CsNaRu2O8 (space group C2/m); DFT (r2SCAN); cell volume: 461.3 Å³; number of formula units Z: 2
Bi7Ge6InO24 (space group R3); r²SCANh; cell volume (hexagonal axes): 1707 Å³; number of atoms in the cell: 114
Ag3Al4La2Ni3 (space group Amm2); DFT (PBE); cell volume: 441.1 Å³; number of atoms in the cell: 24
La3O6Sb (space group Cmc21); hybrid DFT (HSE06); cell volume (Z = 4): 692.0 Å³; volume per atom: 17.30 Å³
CoLaSb2 (space group P4/nmm); r²SCAN+rVV10; cell volume: 194.6 Å³; number of atoms in the cell: 8
rock-salt OSr; DFT (r2SCAN); cell volume (Z = 4): 137.4 Å³
Ga2RuSc4Zn (space group R-3m); PET-OMat-S (machine-learned potential); cell volume (hexagonal axes): 436.7 Å³; number of atoms in the cell: 24; volume per atom: 18.19 Å³
CaClSTl (space group R3m); r²SCAN+rVV10; cell volume (hexagonal axes, Z = 3): 330.4 Å³
pyrite-type MgO2; WC; cell volume (12 atoms): 115.5 Å³
cubic O3PbTi; PBEsol+U; cell volume: 60.64 Å³; number of formula units Z: 1
As4CdMgSn2 (space group I-4); DFT (r2SCAN); cell volume: 447.9 Å³; number of atoms in the cell: 16
As4Hf3 (space group I-43d); MS1; cell volume: 521.5 Å³; number of atoms in the cell: 28
Ni2SrZn3 (space group Cmcm); SevenNet-l3i5 (machine-learned potential); cell volume (24 atoms): 418.8 Å³
AlBiO3 (space group R-3); DFT (PBEsol); cell volume (hexagonal axes, Z = 6): 423.8 Å³
CsH2NaPd (space group R3m); AM05; cell volume (hexagonal axes): 388.7 Å³; number of formula units Z: 3
CsInSe2Zn (space group Cmme); r²SCAN+D4; cell volume (20 atoms): 666.3 Å³
GaIn2Sb3 (space group C2/m); PET-OMat-S (machine-learned potential) (remark: doubtful); cell volume (12 atoms): 327.8 Å³
SrCaCdSb2 (space group Cmc21); r²SCAN+rVV10; cell volume (20 atoms): 618.2 Å³; volume per atom: 30.91 Å³
Cu8O16PbSr7 (space group I4/mmm); r²SCAN+U; cell volume (64 atoms): 850.6 Å³; volume per atom: 13.29 Å³
Pb3SSeTe (space group C2/m); DFT (r2SCAN); cell volume (Z = 4): 725.3 Å³
Ag2HgPbS2Te2 (space group Fmm2); hybrid DFT (HSE06); cell volume (32 atoms): 958.4 Å³
cubic O3SrTi (space group Pm-3m); WC; cell volume (Z = 1): 59.27 Å³
Bi2Te5V (space group C2/m); r²SCAN+rVV10; cell volume (160 atoms): 5138 Å³; volume per atom: 32.11 Å³
BeHfRh2 (space group Fm-3m); DFT (r2SCAN); cell volume: 226.7 Å³; number of formula units Z: 4; volume per atom: 14.17 Å³
Al4NAs2P (space group R3m); HSE12s; cell volume (hexagonal axes, Z = 3): 451.4 Å³
hexagonal B2Re; DFT (PBEsol); cell volume: 53.94 Å³; number of atoms in the cell: 6
Pb2ZnZr6 (space group P-62m); DFT (r2SCAN); cell volume: 204.2 Å³; number of formula units Z: 1
Hf3S9TeZr2 (space group Cm); r²SCAN+D3(BJ); cell volume: 711.3 Å³; number of formula units Z: 2
Ge3SiO8 (space group P2/m); DFT (r2SCAN); cell volume: 107.4 Å³; number of atoms in the cell: 12
Ca3O9SrTa2 (space group P-3m1); SevenNet-l3i5 (machine-learned potential); cell volume: 231.4 Å³; number of atoms in the cell: 15; volume per atom: 15.43 Å³
chalcopyrite CuInTe2; DFT (PBEsol); cell volume: 473.1 Å³; number of formula units Z: 4
Al4As5P3Sb4 (space group Cm); MACE-MPA-0 (machine-learned potential); cell volume (32 atoms): 852.8 Å³